* orthorhombic HfNiSi (Pnma, orthorhombic), double counting: fixed, bands: pbesol, kelvin: 600: PBEsol+DMFT at 600 K with a fixed double counting magnetic ions' share of the states at the poorer edge of the gap by DMFT, taken as 0 if there is no gap or a wide band sets it 0.00 %, electronic heat capacity coefficient by DMFT 1.2 mJ/(mol K²)
* V₂CAs MAX phase: r2SCAN+DMFT at 600 K with a fixed double counting magnetic ions' share of the states at the poorer edge of the gap by DMFT, taken as 0 if there is no gap or a wide band sets it 0.00 %, electronic heat capacity coefficient by DMFT 7.68 mJ/(mol K²) [measured: Sommerfeld coefficient = 11.68 mJ/(mol K²) (MAX phase, low-temperature heat capacity)]